Ca2PdPt3 (R-3m, rhombohedral) by DFT-r2SCAN -> absorption of a small sphere in water (400 to 700 nm) 20 μm²/μm³, absorption of a small sphere in water (700 to 1350 nm) 4.7 μm²/μm³
Ge2SeS (Pmc21, orthorhombic), electron transport by HSE06 with spin–orbit coupling -> highest power factor over relaxation time (300 K) 24 ×10¹⁰ W/(m K² s), highest power factor over relaxation time (600 K) 57 ×10¹⁰ W/(m K² s), highest power factor over relaxation time (900 K) 96 ×10¹⁰ W/(m K² s)
Sr2ScPt3Ge4 (P-4m2, tetragonal) by DFT-r2SCAN -> mean Bader basin volume (Sr) 18.1 Å³, mean Bader basin volume (Sc) 11.8 Å³, mean Bader basin volume (Pt) 26.0 Å³, mean Bader basin volume (Ge) 19.8 Å³
SrSn0.25Ti0.75O3/NaTaO3 heterojunction on SrTiO3(001) by a dielectric-dependent hybrid with spin–orbit coupling -> hole barrier from the first layer into the second 0.384 eV, theoretical first layer's gap 3.813 eV, theoretical second layer's gap 4.452 eV
InGaZnO4 (P2/m, monoclinic), (H_i + V_Zn) complex, ordered alloy phase by DFT-HSE06 -> net spin moment (charge -1) 0 μB
Ti5TaSb2 (P-4m2, tetragonal) by DFT-PBEsol -> density of states within about 0.2 eV of the Fermi level 1.551 states/eV per atom, elastic constant C11 234.0 GPa, elastic constant C12 99.49 GPa, elastic constant C13 89.68 GPa, elastic constant C33 242.8 GPa, elastic constant C44 -7.07 GPa
Fe2AlSi (P4/mmm, tetragonal) by DFT-r2SCAN -> states at the Fermi level 0.63 per eV per atom
CdAt2 (R-3m, rhombohedral), freestanding sheet, number of layers: 4 by rVV10 -> cleavage energy 0.3 J/m²